Simulation summary

With rev-vdW-DF2, we obtain for MoS2 (molybdenum(IV) sulfide) in No. 186 a volume of the unit cell (Z = 2) of 104.6 Å³.

With PBE+U, we obtain for MgMn2O4 (magnesium manganese(III) oxide) in No. 70 a unit cell volume (Z = 8) of 634.5 Å³.

With PBEsol, we obtain for LiScPdGe in No. 215 a unit-cell volume of 255.8 Å³, a number of formula units Z of 4 and a volume per atom of 15.99 Å³.

Calculations on YSi2N3 in No. 162 with r2SCAN yield a unit cell volume (12 atoms) of 152.9 Å³.

With PBEsol, we obtain for Rb2MoPAs in No. 71 a cell volume V (Z = 2) of 283.5 Å³.

Calculations on MnInCl3 in No. 12 with r2SCAN+U+rVV10 yield a volume of the unit cell (Z = 4) of 557.2 Å³ and a volume per atom of 27.86 Å³.

Calculations on Ti22Ta2O49 in No. 25 with r2SCAN+U yield a unit cell volume (73 atoms) of 831.5 Å³.

Calculations on C12H18Cd2Cl4N6S2 in No. 2 with rVV10 yield a unit cell volume of 524.4 Å³, a number of formula units Z of 1 and a volume per atom of 11.92 Å³.

With PET-OMAD-S (machine-learned potential), we obtain for Sc2IrCu in Fm-3m a volume of the conventional unit cell of 260.9 Å³ and a number of atoms in the cell of 16.

With PBEsol, we obtain for Ca4MgCo3S8 in No. 42 a unit-cell volume of 1166 Å³ and a number of atoms in the cell of 64.

With PBEsol, we obtain for VNb2TaC4 in No. 47 a unit cell volume of 84.05 Å³, a number of formula units Z of 1 and a volume per atom of 10.51 Å³.

Calculations on ordered SnCd3Te0.5S0.5Se3 in No. 38 with BEEF-vdW yield a unit cell volume (32 atoms) of 820.0 Å³ and a volume per atom of 25.62 Å³.

Calculations on CaNiSi2 in No. 194 with HSE06 yield a unit cell volume of 138.8 Å³ and a number of formula units Z of 2.

With BLYP, we obtain for C15 LuAl2 a unit cell volume (Z = 8) of 478.8 Å³ and a volume per atom of 19.95 Å³.

With HSE06+D3, we obtain for GeI3 in R-3 a unit cell volume (hexagonal axes) of 1122 Å³ and a number of formula units Z of 6.

With r2SCAN, we obtain for LiSbTe2 in Fd-3m a unit cell volume (64 atoms) of 1832 Å³.

Calculations on MgY4Zn2Al in R-3m with r2SCAN yield a unit cell volume (hexagonal axes, Z = 3) of 579.2 Å³.

With r2SCAN+rVV10, we obtain for PtBiSb in No. 198 a unit cell volume of 288.5 Å³ and a number of atoms in the cell of 12.

With PBEsol, we obtain for Ti6GeSi in No. 187 a unit cell volume of 122.4 Å³ and a number of formula units Z of 1.

Calculations on CaZnSe2 in No. 156 with rSCAN yield a unit-cell volume (Z = 1) of 114.3 Å³.

With r2SCAN+rVV10, we obtain for half-Heusler LuPdBi a unit cell volume of 284.0 Å³ and a number of formula units Z of 4.

With r2SCAN, we obtain for Sc2As in No. 129 a volume of the unit cell of 118.8 Å³, a number of formula units Z of 2 and a volume per atom of 19.81 Å³.

Calculations on wurtzite beryllium telluride in No. 186 with GFN1-xTB (tight binding) yield a unit cell volume of 85.67 Å³, a number of formula units Z of 2 and a volume per atom of 21.42 Å³.

Calculations on BaCN2 (barium carbodiimide) in No. 166 with HSE06 yield a unit-cell volume (hexagonal axes) of 245.4 Å³, a number of formula units Z of 3 and a volume per atom of 20.45 Å³.